Computed values

DFT-HSE06 run on NaCl-type caesium hydride finished: electronic permittivity = 2.89, refractive index = 1.70, birefringence = 0.000, reflectance below the gap = 0.067, electronic polarisability = 5.74 Å³ per formula unit [observed: refractive index = 1.28 (at 589 nm)]